crystal, space group, system, functional, result
NiIr₂O₆, P321, -, r²SCAN+U, mean Bader basin volume (Ni) 7.6 Å³; mean Bader basin volume (Ir) 11.4 Å³; mean Bader basin volume (O) 10.1 Å³
Pm-3n Mo3Si(100) on Pn-3m SiC2N4(100), -, -, r²SCAN+rVV10, shortest distance across 2.28 Å; interface dipole -1.32 eV
tetragonal Mg₂CoH₅(100) surface, -, "terminated by 2 H, with Mg₂CoH beneath", DFT-r2SCAN, surface energy 0.9 J/m²
film of TlAsS₂(001) on AlInAs₂(001) [zincblende (100)], -, -, r²SCAN+rVV10, work of separation 0.486 J/m²; shortest distance across 2.63 Å; interface dipole -0.638 eV
BaSm₂O₄, Pnma, at 600 kelvin, DFT-r2SCAN, lattice thermal conductivity 2.1 W/(m K); isotopically pure lattice thermal conductivity 2.1 W/(m K); lattice thermal conductivity in 100 nm grains 1.8 W/(m K); lattice thermal diffusivity 0.88 mm²/s; isochoric heat capacity 2.41 MJ/(m³ K); heat capacity weighted anharmonic linewidth percent of frequency 6.6
Nb₃Al₂, P4/mbm, -, DFT-r2SCAN, colour CIELAB (L*) 76; colour CIELAB (a*) 0.00; colour CIELAB (b*) 0.00; colour CIELAB (C*) 0.00
NiRe₂O₈, P3̄m1, "+3% (0001) biaxial strain, out-of-plane dimension fixed", rVV10, lowest optical phonon at the zone centre (negative if imaginary) 30.84 cm⁻¹
LaTiN₂, Pmmn, -, DFT-r2SCAN, states at the Fermi level per eV per atom of its element (La 5d) 0.56; states at the Fermi level per eV per atom of its element (La 4f) 0.11; states at the Fermi level per eV per atom of its element (Ti 3d) 0.67; states at the Fermi level per eV per atom of its element (N 2p) 0.083
W₅Mo₇, P2/m, -, DFT-r2SCAN, states at the Fermi level per eV per atom of its element (W 5d) 0.39; states at the Fermi level per eV per atom of its element (Mo 4d) 0.47
CsCu2F7, C2/c, -, DFT-HSE06, calculated band gap 3.3 eV
ordered CsMg₀.₅Cd₀.₅Bi, P4̄m2, -, r²SCAN+rVV10, quadrupole coupling size (Bi) 215 MHz; highest NQR line (Bi) 33.9 MHz
NbPd₉Sn₂, P4/mmm, -, DFT-r2SCAN, field gradient Vzz (Nb) 1.21 ×10²¹ V/m²; field gradient's asymmetry (Nb) 0.00; quadrupole coupling size (Nb) 9.35 MHz; highest NQR line (Nb) 1.56 MHz
HgCd₂Te₃, Cmc2₁, "Te-site N, on the 8b lattice site at 0.17, 0.33, 0.87", r²SCAN+rVV10 with HSE06 band edges, transition level above valence band (0/-1) 0.04 eV; transition level below conduction band (0/-1) 1.02 eV
TiPt₁₂Zn₃, P4/mmm, -, DFT-r2SCAN, interband ε2 (3 eV) 17; interband ε2 (5 eV) 5.1
MgInSb, Pnma, at 300 kelvin, r²SCAN+rVV10, lattice thermal conductivity within one 100 nm grain (a) 0.38 W/(m K); lattice thermal conductivity within one 100 nm grain (b) 0.56 W/(m K); lattice thermal conductivity within one 100 nm grain (c) 0.51 W/(m K)
fluorite HfO₂, -, free carriers (electrons), r²SCAN + SOC, highest power factor over relaxation time (300 K) 15 ×10¹⁰ W/(m K² s); highest power factor over relaxation time (600 K) 46 ×10¹⁰ W/(m K² s); highest power factor over relaxation time (900 K) 79 ×10¹⁰ W/(m K² s)